Calculated properties

Hg3S2Te in P3m1; PET-OMat-S (machine-learned potential); unit cell volume: 181.0 Å³; number of formula units Z: 1